Calculated properties

r²SCAN predicts that tetragonal RhNi₄Ca₂Sb₃ (P-4m2, No. 115) (remark: metallic, and in good metals electrons carry most of the heat) has a longitudinal sound speed of 4.35 km/s, a transverse sound speed of 1.89 km/s, a mean sound speed of 2.13 km/s, a Debye temperature of 240 K and a minimum lattice thermal conductivity of 0.65 W/(m K).
r²SCAN+rVV10 predicts that monoclinic In₅MgTe₈ (C2, No. 5) (remark: metallic, and in good metals electrons carry most of the heat) has a longitudinal sound speed of 2.34 km/s, a transverse sound speed of 1.12 km/s, a mean sound speed of 1.26 km/s, a Debye temperature of 113 K and a minimum lattice thermal conductivity of 0.23 W/(m K).